Computed values

Formula	Space group	Functional	Cell volume (6 atoms) [Å³]
Cu2Al	P4/nmm, no. 129	DFT-r2SCAN	79.65